{"formula": "SnGeSeTe", "sg": "#160", "xc": "rev-vdW-DF2", "unit cell volume (hexagonal axes) [Å³]": 346.8, "number of formula units Z": 3}
{"formula": "rutile titanium dioxide", "xc": "AM05", "unit cell volume [Å³]": 62.27, "number of atoms in the cell": 6}
{"formula": "TaNi5Te2", "sg": "I4/mmm", "xc": "r2SCAN+D4", "unit cell volume [Å³]": 263.0, "number of formula units Z": 2, "volume per atom [Å³]": 16.44}
{"formula": "defect chalcopyrite cadmium gallium selenide", "xc": "GGA-PBEsol", "unit cell volume (14 atoms) [Å³]": 353.8}
{"formula": "SrPtZnGe₂", "sg": "#119", "xc": "r²SCAN", "unit cell volume (Z = 2) [Å³]": 197.1}
{"formula": "PtSTe", "sg": "#156", "xc": "r2SCAN+D3(BJ)", "unit cell volume [Å³]": 62.40, "number of atoms in the cell": 3}
{"formula": "MnPtNi2", "sg": "Pmmm", "xc": "PET-OMat-S (machine-learned potential)", "unit cell volume [Å³]": 50.81, "number of atoms in the cell": 4, "volume per atom [Å³]": 12.70}
{"formula": "WRu", "sg": "#38", "xc": "r²SCAN", "unit cell volume [Å³]": 178.4, "number of formula units Z": 6}
{"formula": "AgAsSe₂", "sg": "#14", "xc": "r²SCAN", "unit cell volume [Å³]": 387.5, "number of atoms in the cell": 16}
{"formula": "AlGa₃B₄N₄Sb₄", "sg": "#187", "xc": "PBE+D3(BJ)", "unit cell volume [Å³]": 271.2, "number of atoms in the cell": 16}
{"formula": "LiBaP", "sg": "#187", "xc": "GGA-PBEsol", "unit cell volume [Å³]": 73.17, "number of formula units Z": 1}
{"formula": "GeSb2S4", "sg": "R-3m", "xc": "DFT-LDA", "unit cell volume (hexagonal axes, 21 atoms) [Å³]": 453.3, "volume per atom [Å³]": 21.59}